Compound	Symmetry	Functional	Remark	Result
YPb₃S₄	Pm3̄m	PBEsol	-	conventional cell volume 196.6 Å³; number of atoms in the cell 8
BaMg₂Se₃	Cmcm	r2SCAN+rVV10	-	conventional cell volume (24 atoms) 616.6 Å³
Er₃Fe₂Si₃	Cmcm	PBEsol	-	conventional cell volume 548.8 Å³; number of formula units Z 4; volume per atom 17.15 Å³
YPtCu₄	F4̄3m	r²SCAN	-	conventional cell volume (Z = 4) 343.0 Å³
Pb₄FeSb₆S₁₄	P2₁/c	r2SCAN+D3	D3 may have made this false	conventional cell volume (50 atoms) 1208 Å³
SrNi3B	Imma	GAM	-	conventional cell volume (20 atoms) 306.1 Å³
Cs₃TaTe₄	Pnma	r2SCAN+rVV10	-	conventional cell volume 1466 Å³; number of atoms in the cell 32
NaTl₂F₄	C2/m	r2SCAN+rVV10	-	conventional cell volume (28 atoms) 481.9 Å³; volume per atom 17.21 Å³